Computed values

U3FePt2Ga3 (P-6, No. 174) / SOGGA (remark: doubtful; another spin order may be lower) / total spin moment per formula unit 4.12 μB
Hg2Cd2ZnTe5 (I-4m2, No. 119) / r2SCANh / total spin moment per formula unit 0.00 μB
L12 Pt3Fe (Pm-3m) / vdW-DF-cx (remark: not the ground state) / total spin moment per formula unit 4.09 μB
FrLaO2 (R-3m) / HSE / total spin moment per formula unit 0.00 μB
K3Gd(C2O4)3·3H2O (P-1, No. 2) / r2SCAN+rVV10 / total spin moment per formula unit 7.00 μB
InGeAsS (R3m, No. 160) / r²SCAN / total spin moment per formula unit 0.00 μB
K3Bi2Br9 (R32, No. 155) / r2SCAN+rVV10 / total spin moment per formula unit 0.00 μB
W2TeS3 (P3m1, No. 156) / vdW-DF-cx / total spin moment per formula unit 0.00 μB
EuClF (P4/nmm) / r²SCAN / total spin moment per formula unit 7.00 μB
Li2Th3P4 (R-3m, No. 166) / r2SCAN+rVV10 / total spin moment per formula unit 0.00 μB
NaNiF3 (Cmcm) / r2SCAN+rVV10 / total spin moment per formula unit 0.00 μB
RuBiCl (P3m1) / rev-vdW-DF2 (remark: another spin order may be lower) / total spin moment per formula unit 2.00 μB
YScGaSbO7 (Imma) / r²SCAN / total spin moment per formula unit 0.00 μB
tin thiohypodiphosphate (R-3, No. 148) / vdW-DF-cx / total spin moment per formula unit 0.00 μB
UAgSn (P6_3/mmc, No. 194) / PBEsol+SOC (remark: another spin order may be lower) / total spin moment per formula unit 2.43 μB
fergusonite lutetium niobate / HSE / total spin moment per formula unit 0.00 μB
In2Ga2GeSiAs4 (Imm2, No. 44) / r2SCAN+rVV10 / total spin moment per formula unit 0.00 μB
K5SbTe (P6_3/mmc, No. 194) / HSE06+D3 / total spin moment per formula unit 0.00 μB
SrMn3Pb6 (Cmcm) / GGA-PBE (remark: another spin order may be lower) / total spin moment per formula unit 9.62 μB
Cs5Fe3O6 (I-42d) / PBE+U (remark: another spin order may be lower) / total spin moment per formula unit 3.00 μB
RhCu2 (Fd-3m, No. 227) / DFT-LDA (remark: doubtful: the run may have ended in a false, metastable or unconverged electronic or spin state) / total spin moment per formula unit 0.01 μB
TlPdCl3 (Cmcm, No. 63) / HSE / total spin moment per formula unit 0.00 μB
TaMn2Ga (Fm-3m, No. 225) / GGA-PBEsol / total spin moment per formula unit 1.96 μB
Li2RuNbO6 (R-3) / r²SCAN / total spin moment per formula unit 0.00 μB
Sr5Mn2InO10 (I4/mmm, No. 139) / r²SCAN (remark: another spin order may be lower) / total spin moment per formula unit 7.00 μB
RbCuZrTe3 (Cmcm) / r²SCAN / total spin moment per formula unit 0.00 μB
Co2CuGe2 (Pnma, No. 62) / r²SCAN / total spin moment per formula unit 0.00 μB
Li2CoO2 (P-3m1, No. 164) / r2SCAN+U+rVV10 / total spin moment per formula unit 0.00 μB
CsSrNp2O7 (C2/m, No. 12) / r2SCAN+U / total spin moment per formula unit 0.00 μB
LaCoOs3B4 (P-1, No. 2) / r²SCAN / total spin moment per formula unit 0.00 μB
GdBi23TeSe29S6 (Cm, No. 8) / r2SCAN+rVV10 (remark: the magnetic order is undecided) / total spin moment per formula unit 7.00 μB
rokühnite (H4FeO2Cl2) / HSE (remark: other calculations of this phase find no net moment) / total spin moment per formula unit 4.00 μB